Computed values

With r²SCAN, we obtain for Ge13 Rh4 Sm3 in Pm-3n, no. 223 a unit cell volume (Z = 2) of 734.0 Å³.
With LDA, we obtain for Au1 La1 Pd1 Zn1 in R3m, no. 160 a volume of the unit cell (hexagonal axes) of 242.1 Å³, a number of formula units Z of 3 and a volume per atom of 20.17 Å³.
Calculations on Co1 Lu1 Sc1 Si2 in C2/m, no. 12 with r²SCAN yield a conventional cell volume of 334.0 Å³, a number of formula units Z of 4 and a volume per atom of 16.70 Å³.
Calculations on AGS (AgGaS2) in R-3m, no. 166 with HSE06 yield a volume of the unit cell (hexagonal axes) of 247.0 Å³ and a number of atoms in the cell of 12.